monoclinic Na1 P2 S6 Sb1 (space group P2_1/c, no. 14) by DFT (r2SCAN) => distance between the nearest phosphorus and sulfur atoms 1.98 Å, distance between the nearest antimony and sulfur atoms 2.60 Å, distance between the nearest sodium and sulfur atoms 3.00 Å
tetragonal Al1 Na1 Si1 (space group P4/nmm, no. 129), (100) surface plane, 10.3 Å thin film by DFT (LDA) => E_surf 0.77 J m⁻²
monoclinic Mo2 O7 Zn1 (space group P2_1, no. 4), free carriers (electrons) by HSE06 + spin-orbit coupling (remark: The electrons are so heavy that they may hop rather than move in bands, which the calculation assumes) => peak τ-scaled power factor σS²/τ at 300 K 5.9 ×10¹⁰ W/(m K² s), peak τ-scaled power factor σS²/τ at 600 K 9.8 ×10¹⁰ W/(m K² s), peak τ-scaled power factor σS²/τ at 900 K 11 ×10¹⁰ W/(m K² s)
orthorhombic Au6 Mg1 Pd1 (space group Fmmm, no. 69), (110) surface plane, 7.0 Å thin film by DFT-PBEsol => vacuum work function 5.05 eV
Cs6Po2O (space group P-3m1) by r²SCAN + spin-orbit coupling => valence-band spin splitting 0.00 meV, α (VB spin splitting) 0.00 eV Å, SOC-induced conduction-band spin splitting 0.00 meV, linear spin-splitting coefficient of the conduction band 0.00 eV Å
NaGdSe2 (space group R-3m), -0.8% biaxial strain in the (0001) plane by PBEsol0 => lowest optical phonon frequency at Γ (imaginary shown as negative) 112.3 cm⁻¹
cubic Co1 Ni1 P1 (space group F-43m, no. 216) by DFT (r2SCAN) => log-log slope of magnetic moment versus volume 4.52, inverse volume compressibility 199 GPa
hexagonal Cs2 Ni3 S4 (space group P6_3/mmc, no. 194), V_{Ni}, under the most favorable growth conditions for the defect by r²SCAN+rVV10 with HSE06 band edges (remark: further charges may be stable) => formation energy with the Fermi level at midgap 1.30 eV
9R-barium metasilicate by r²SCAN with HSE06 band edges => p-type doping limit above the VBM 1.06 eV, n-type doping limit below the CBM 1.51 eV
monoclinic Cl4 Cs1 Mn1 Tl1 (space group P2_1/m, no. 11) by r²SCAN+U+rVV10 => distance between the nearest manganese and chlorine atoms 2.33 Å, distance between the nearest thallium and chlorine atoms 3.14 Å, distance between the nearest cesium and chlorine atoms 3.37 Å
trigonal Cu3 Rb1 S1 Se1 (space group P3m1, no. 156) by r²SCAN+SOC => V/N 26.1 Å³/atom
CoPd5 (space group P-62m) by TM => calculated band gap 0.00 eV
Hg2Zn3S2Se3 (space group R3m) by WC => formation energy from the elements -0.49 eV per atom
hexagonal Cu1 Nb1 Pt1 (space group P-6m2, no. 187) by DFT (r2SCAN) (remark: metallic, and in good metals electrons carry most of the heat) => electronic heat conductivity λe at 300 K by the Wiedemann–Franz–Lorenz law 30 W m⁻¹ K⁻¹, B/G 2.96, longitudinal speed of sound 4.98 km s⁻¹, transverse sound velocity 2.40 km s⁻¹, mean acoustic wave velocity 2.70 km s⁻¹, θD 327 K, minimum lattice thermal conductivity 0.90 W m⁻¹ K⁻¹
Ta3Rh4In (space group Pmma) by DFT (r2SCAN) => unscreened Drude ħω_p 2.98 eV, lowest unscreened intraband plasma energy over electric-field directions 2.52 eV, lowest volume plasmon energy Ep 14.27 eV, solar energy absorption of an opaque layer 40 %, daylight transmittance of a 10 nm film 21 %, spectral width of the hyperbolic regime 0.00 eV
moganite (silicon(IV) oxide), O_{i}, under the most favorable growth conditions for the defect by r²SCAN with HSE06 band edges => defect formation energy of the +1 charge state for EF at the valence band edge 2.44 eV, defect formation energy of the 0 charge state for EF at the valence band edge 3.46 eV, defect formation energy of the -1 charge state for EF at the valence band edge 7.26 eV, defect formation energy of the -2 charge state for EF at the valence band edge 11.99 eV
amorphous Al2O3, interstitial Br by hybrid DFT (HSE06) (remark: this method missed its lab check; a learned potential made the glass) => 1σ site-to-site variation in the vertical trap level above EV, charge state change +1 to 0 0.14 eV, 1σ site-to-site variation in the vertical trap level above EV, charge state change 0 to -1 0.29 eV
AlSiTe (space group R-3m) by r²SCAN+rVV10 => lattice vibrational free energy at 50 K 43 meV/atom, lattice vibrational free energy at 100 K 39 meV/atom, lattice vibrational free energy at 200 K 23 meV/atom, lattice vibrational free energy at 298 K -3 meV/atom, lattice vibrational free energy at 600 K -122 meV/atom, lattice vibrational free energy at 1000 K -339 meV/atom
orthorhombic Cu1 Pu1 Se3 Sr1 (space group Cmcm, no. 63) by r²SCAN+rVV10 => V/N 24.9 Å³/atom
rhombohedral Ag1 Bi5 Te2 (space group R3m, no. 160), (11-20) surface plane by r²SCAN+rVV10 => vacuum work function 4.27 eV
tetragonal Ag2 Li1 Pt5 (space group I4/mmm, no. 139), -1.5% isotropic strain within the (001) plane by DFT (r2SCAN) => V/N 15.0 Å³/atom
YAl3N4 (space group Cm) by DFT (r2SCAN) => EFG tensor eigenvalue Vzz for Y -7.73 ×10²¹ V/m², EFG asymmetry (Y) 0.21
ZrTi2PtN (space group P4/mmm) by DFT (r2SCAN) => unscreened Drude ħω_p 3.61 eV, lowest volume plasmon energy Ep 13.49 eV, solar energy absorption of an opaque layer 46 %, daylight transmittance of a 10 nm film 27 %, spectral width of the hyperbolic regime 0.00 eV, average imaginary part of the interband relative permittivity (800–2500 nm) 31
tetragonal Bi2 Ca5 O2 (space group P4/mmm, no. 123), +2.4% isotropic strain within the (001) plane by hybrid DFT (HSE06) => V/N 25.2 Å³/atom